crystal, symmetry, system, functional, remark, result, observed
Zr3SSe3Te2, P3m1, -2.4% biaxial strain in the (0001) plane, rev-vdW-DF2, -, N(E) within ~0.2 eV of E_F 0.274 states/eV per atom; strain energy per atom 9.987 meV atom⁻¹; average in-plane stress (σ_xx + σ_yy)/2 (tensile > 0) -2.397 GPa, -
FeCuSn4, I4/mcm, -, DFT (r2SCAN), -, Fe 3d PDOS at E_F (states/eV/Fe atom) 0.55; Cu 3d PDOS at E_F (states/eV/Cu atom) 0.089; Sn 5s PDOS at E_F (states/eV/Sn atom) 0.044; Sn 5p PDOS at E_F (states/eV/Sn atom) 0.20, -
sodium calcium uranium nitride Na4CaU3N8, No. 166, -, DFT (r2SCAN), -, Bader volume averaged over Na sites 9.1 Å3; Bader volume averaged over Ca sites 12.1 Å3; Bader volume averaged over U sites 15.9 Å3; Bader volume averaged over N sites 17.2 Å3, -
Y2IrSe, R-3m, -, DFT (r2SCAN), -, CIELAB lightness L* 71; CIELAB a* -3; b* coordinate in CIELAB colour space 14; C*_ab 14, -
B2 nickel titanium, No. 221, -, AM05, -, net magnetization 0.00 μB per atom, -
ScMgAuZn intermetallic, No. 216, -, DFT (r2SCAN), -, density of states at the Fermi energy 0.52 per eV per atom, -
Ba2BiNa3Sb2Sr, No. 38, -, r2SCAN+rVV10 shifted to the HSE06 gap, -, RI at 589 nm (along a) 3.56; real part of the refractive index for E ∥ b at 589 nm 4.03; refractive index n_c at 589 nm 3.96, -
HSTl, No. 63, -, hybrid DFT (HSE06), -, theoretical bandgap energy 1.38 eV, -
iron nickel phosphide Fe3NiP4, No. 6, -, r2SCAN with spin–orbit coupling, -, spin-only magnetisation 0.20 T, -
amorphous InGaZnO4, -, Ni on Ga's site, hybrid DFT (HSE06), this method missed its lab check; a learned potential made the glass; often inside a band, SD of vertical charge transition level from E_VBM across defect sites (q: 0 → -1) 0.28 eV, -
rhombohedral Bi2Te3, R-3m, on the r2SCAN+rVV10 structure, G0W0@r2SCAN, -, theoretical bandgap energy 0.88 eV, "band gap 0.13 eV (tetradymite-type, 300 K)"
ThCoGa4, Cmcm, -, DFT (r2SCAN), -, Th 6d orbital occupancy per atom 2.9; mean energy of the filled thorium 6d states measured from the Fermi level -2.99 eV; Th 5f orbital occupancy per atom 0.6; mean energy of the filled thorium 5f states measured from the Fermi level -1.50 eV; Co 3d orbital occupancy per atom 8.0; mean energy of the filled cobalt 3d states measured from the Fermi level -1.64 eV, -